When Ti3Rh (Pm-3n) is calculated with DFT-r2SCAN, the unit cell volume (8 atoms) is 125.1 Å³.
When MgSnP2O8 (C2/m) is calculated with DFT-PBEsol, the unit cell volume (24 atoms) is 274.8 Å³ and the volume per atom is 11.45 Å³.